compound, space group, method, result
LuB2C, #55, r2SCAN meta-GGA, Drude plasma frequency 4.12 eV; √⟨v_F²⟩ 5.92 ×10⁵ m/s; electrical resistivity times electron MFP 18.6 ×10⁻¹⁶ Ω m²; minimum plasma energy ħω_p 3.39 eV; largest principal value of ωp 4.96 eV; product of resistivity and electron mean free path along the most favourable axis 13.0 ×10⁻¹⁶ Ω m²
YCuC, #12, r2SCAN meta-GGA, Drude plasma frequency 3.80 eV; √⟨v_F²⟩ 4.62 ×10⁵ m/s; electrical resistivity times electron MFP 16.9 ×10⁻¹⁶ Ω m²; minimum plasma energy ħω_p 3.19 eV; largest principal value of ωp 4.28 eV; product of resistivity and electron mean free path along the most favourable axis 12.8 ×10⁻¹⁶ Ω m²
ZnGa3, #123, r2SCAN meta-GGA, Drude plasma frequency 11.50 eV; √⟨v_F²⟩ 15.4 ×10⁵ m/s; electrical resistivity times electron MFP 6.02 ×10⁻¹⁶ Ω m²; minimum plasma energy ħω_p 11.15 eV; largest principal value of ωp 12.17 eV; product of resistivity and electron mean free path along the most favourable axis 5.36 ×10⁻¹⁶ Ω m²
AuZn5Ga2, Cm, r2SCAN meta-GGA, Drude plasma frequency 6.93 eV; √⟨v_F²⟩ 10.6 ×10⁵ m/s; electrical resistivity times electron MFP 11.6 ×10⁻¹⁶ Ω m²; minimum plasma energy ħω_p 5.73 eV; largest principal value of ωp 8.35 eV; product of resistivity and electron mean free path along the most favourable axis 8.53 ×10⁻¹⁶ Ω m²
TiTaAlC, #164, r2SCAN meta-GGA, Drude plasma frequency 3.36 eV; √⟨v_F²⟩ 5.02 ×10⁵ m/s; electrical resistivity times electron MFP 23.4 ×10⁻¹⁶ Ω m²; minimum plasma energy ħω_p 1.38 eV; largest principal value of ωp 4.00 eV; product of resistivity and electron mean free path along the most favourable axis 16.8 ×10⁻¹⁶ Ω m²
Yb2TcH6, #225, r2SCAN meta-GGA, Drude plasma frequency 0.25 eV; √⟨v_F²⟩ 0.11 ×10⁵ m/s; electrical resistivity times electron MFP 102 ×10⁻¹⁶ Ω m²
La2YMgO, #123, r2SCAN+rVV10, Drude plasma frequency 3.97 eV; √⟨v_F²⟩ 4.17 ×10⁵ m/s; electrical resistivity times electron MFP 13.8 ×10⁻¹⁶ Ω m²; minimum plasma energy ħω_p 3.93 eV; largest principal value of ωp 3.98 eV; product of resistivity and electron mean free path along the most favourable axis 13.4 ×10⁻¹⁶ Ω m²
V2Rh3Pd3, Pmmm, r2SCAN meta-GGA, Drude plasma frequency 4.30 eV; √⟨v_F²⟩ 3.22 ×10⁵ m/s; electrical resistivity times electron MFP 9.87 ×10⁻¹⁶ Ω m²; minimum plasma energy ħω_p 4.06 eV; largest principal value of ωp 4.53 eV; product of resistivity and electron mean free path along the most favourable axis 8.49 ×10⁻¹⁶ Ω m²